1. orthorhombic CrSbO$_{3}$ (Pnma): r²SCAN+U maximal altermagnetic spin-splitting energy 0.22 eV, average altermagnetic spin splitting 0.045 eV, energy gain of the most stable altermagnetic configuration over the lowest non-altermagnetic one 0.7 meV per magnetic atom